Computed values

Formula & Space group & Method & Result \\
\hline
Si & C2/m & DFT-HSE06 & unit cell volume (16 atoms) 334.4 Å³; volume per atom 20.90 Å³ \\
YB$_2$C$_2$ & P4/mbm & DFT-PBEsol & cell volume (10 atoms) 99.62 Å³ \\
RbFeMo$_2$O$_8$ & P$\bar{3}$m1 & r²SCAN+U & unit cell volume (Z = 1) 210.7 Å³ \\
NbN & Pm$\bar{3}$m & MACE-MPA-0 (machine-learned potential) & unit cell volume (6 atoms) 78.32 Å³ \\
Cu$_4$(SO$_4$)Se & P$\bar{1}$ & r²SCAN+rVV10 & volume of the unit cell (Z = 8) 1023 Å³; volume per atom 12.79 Å³ \\
NiHf(BO$_3$)$_2$ & C2/c & r²SCAN+U & unit cell volume (40 atoms) 354.8 Å³; volume per atom 8.870 Å³ \\
Rb$_2$Pb$_2$TeSe$_2$ & C2/c & r²SCAN+rVV10 & unit-cell volume 1102 Å³; number of formula units Z 4 \\
PdAu7 & Cmmm & PET-OMAD-S (machine-learned potential) & unit-cell volume (16 atoms) 265.5 Å³ \\